In the lab, U (Cmcm) shows a cohesive energy of 533 kJ/mol (sublimation enthalpy at 298 K), a Sommerfeld coefficient of 11 mJ/(mol K²) (orthorhombic) and a density of 19.05 g/cm³ (α, orthorhombic, 295 K). Calculations on orthorhombic U with r²SCAN yield a hull distance of 0.0 meV atom⁻¹, an E_coh per atom of 5.46 eV per atom, a N(E_F) of 1.90 per eV per atom, a Sommerfeld constant without mass enhancement of 4.48 mJ/(mol K²) and a crystallographic density D_x of 20.17 g/cm3. With r²SCAN, we obtain for La2PtAl6Si4 [R-3m] a hull distance of 5 meV atom⁻¹, an E_coh per atom of 4.74 eV per atom, a N(E_F) of 0.24 per eV per atom, a Sommerfeld constant without mass enhancement of 7.5 mJ/(mol K²), a crystallographic density D_x of 4.60 g/cm3 and an E_form (SOC) of -0.608 eV per atom. With r2SCAN+DMFT at 600 K with a fixed double counting, we obtain for Ti2NbC3 [Pnma] a magnetic-ion contribution to the states at the poorer edge of the DMFT gap (0 if there is no gap or a wide band sets it) of 0.00 % and an electronic heat capacity coefficient by DMFT of 3.6 mJ/(mol K²). With r²SCAN, we obtain for Y8MnIn3 [P63mc] a hull distance of 1 meV atom⁻¹, an E_coh per atom of 4.00 eV per atom, a N(E_F) of 0.48 per eV per atom, a Sommerfeld constant without mass enhancement of 13.7 mJ/(mol K²) and a crystallographic density D_x of 5.45 g/cm3.